Calculated properties

* PrIrIn₅(1 0 0) surface (space group P4/mmm), top layer 3 In, then PrIrIn₂: r2SCAN meta-GGA vacuum work function 4.42 eV
* LaRu₂As₂ (space group I4/mmm), dilute-limit V incorporation: r2SCAN meta-GGA (remark: it replaces Ru; with a chemical potential of 0.0 eV for the replaced atom) ΔH_sol (elemental solute reference) 0.20 eV
* C₁₀H₁₂CoN₂O₈P₂ (space group P1̄): r2SCAN+rVV10 net magnetization 0.00 μ_B/atom
* Ga7NP3As3 (space group R3m): PET-OMat-S+D3(BJ) (machine-learned potential) cell volume per atom 20.1 A^3/atom
* Ni₃RhGa₄ (space group R3): r2SCAN meta-GGA cell volume per atom 12.8 A^3/atom
* Zr₀.₈₄Al₀.₁₆O₁.₉₂ glass: r2SCAN+rVV10 (remark: a learned potential made the glass; this method failed its lab check; its conductivities tend to be low) κAF at 600 K 1.22 W m⁻¹ K⁻¹
* Dion–Jacobson perovskite RbSr₂Nb₃O₁₀: r2SCAN meta-GGA pressure coefficient of the band gap dE_g/dP -1.7 meV/GPa, calculated band-gap deformation potential dE_g/d ln V 0.15 eV, bulk modulus 91.9 GPa
* Sm₃InS₆(1 1 0) surface (space group Cmc2₁): r2SCAN meta-GGA (remark: 4f levels left out) VBM depth below vacuum 5.92 eV
* C₁₀H₁₄N₂O₄Se (space group P2₁): r2SCAN+rVV10 average Bader charge of C 0.50 e, average Bader charge of H 0.17 e, average Bader charge of O -1.22 e, average Bader charge of N -1.31 e, average Bader charge of Se 0.10 e
* ScInO3 (space group R-3): r2SCAN meta-GGA electron–LO-phonon coupling constant αe 1.50, electron polaron binding energy Ep 119 meV, effective mass of the electron polaron 0.62 m₀, hole Fröhlich parameter αh 3.40, hole polaron stabilization energy 277 meV
* FeSc₂NpO₈ (space group Cmmm): r2SCAN+U ΔE_hull 110 meV per atom, crystal density 5.80 g/cm^3
* PbSn₄SeTe₄ (space group I4mm), +1% biaxial strain in the (100) plane: HSE06 hybrid DFT calculated minimum direct energy gap 0.488 eV
* Sr5Ca2Sn3N2 (space group Cmmm): r2SCAN meta-GGA Sr 4d partial density of states at the Fermi level per eV per Sr atom 0.066, Ca 3d partial density of states at the Fermi level per eV per Ca atom 0.031, Sn 5s partial density of states at the Fermi level per eV per Sn atom 0.024, Sn 5p partial density of states at the Fermi level per eV per Sn atom 0.19, N 2p partial density of states at the Fermi level per eV per N atom 0.025
* Na₃US₄ (space group Cmmm): r2SCAN shifted to the HSE06 gap calculated absorption onset energy minus bandgap 0.50 eV, direct absorption edge (α = 10 μm⁻¹) 3.32 eV, direct optical absorption coefficient α at λ = 589 nm 0.00 per μm, photovoltaic efficiency limit of a 0.5 μm film from direct optical transitions 5.8 %
* SrNiGeSi₂ (space group I4mm): r2SCAN meta-GGA cell volume per atom 17.7 A^3/atom
* Rb3NpS4 (space group P2/c): r2SCAN+rVV10 distance between the nearest neptunium and sulfur atoms 2.56 Å, distance between the nearest rubidium and sulfur atoms 3.15 Å
* Sc₂Ni₃Al₅ (space group Cmc2₁): r2SCAN meta-GGA maximum ρλ over the transport axes 57.2 ×10⁻¹⁶ Ω m²
* NbMo₂Se₂Te₄ (space group P3m1): DFT-LDA (remark: doubtful: it includes the strain energy of another functional's geometry) E_f -0.48 eV/atom
* C₁₀H₃₂CoN₆O₁₆S₂ (space group P1̄): HSE06 hybrid DFT calculated energy gap 3.57 eV
* InGa₅AlAs₇ (space group R3m): HSE06 hybrid DFT calculated energy gap 1.10 eV
* SrRh (space group Cmcm): r2SCAN meta-GGA CIELAB lightness 74, a* (CIELAB colour) 1, CIELAB b* (+ yellow, − blue) -1, CIELAB chroma C* 2
* LiRh2Si2 (space group P4/mbm), holes: r2SCAN + spin-orbit coupling (remark: The undoped crystal's own electrons and holes change the coefficient by 10 μV/K or more up to 10²¹ per cm³ at 300 K, up to 10²¹ at 600 K and up to 10²¹ at 900 K, and the second set's often at heavier doping and lower temperature too. Those values hang on the overlap, and on giving electrons and holes the same relaxation time. HSE06 gives these bands no gap) absolute Seebeck coefficient S(T = 300 K) at doping level N = 1e+18 cm⁻³ 4 μV/K, absolute Seebeck coefficient S(T = 300 K) at doping level N = 1e+19 cm⁻³ 4 μV/K, absolute Seebeck coefficient S(T = 300 K) at doping level N = 1e+20 cm⁻³ 4 μV/K, absolute Seebeck coefficient S(T = 300 K) at doping level N = 1e+21 cm⁻³ 4 μV/K
* Ge₂Bi₂S₅ (space group Cm): MACE-MPA-0 (machine-learned potential) lowest optical-branch frequency at the BZ center (negative for an imaginary mode) -109.6 cm-1
* CaTiGeO₅ (space group C2/c), n-type carriers: HSE06 + spin-orbit coupling (PF/τ)_max (300 K) 7.4 ×10¹⁰ W/(m K² s), (PF/τ)_max (600 K) 25 ×10¹⁰ W/(m K² s), (PF/τ)_max (900 K) 42 ×10¹⁰ W/(m K² s)